Simulation summary

tungsten aluminum silicide W2Al3Si [C222_1, #20] by r2SCAN => volume of the conventional unit cell 351.4 Å³, number of formula units Z 4, volume per atom 14.64 Å³
Ti2GeSi3 [C2, #5] by PET-OMat-S (machine-learned potential) => cell volume 175.8 Å³, number of atoms in the cell 12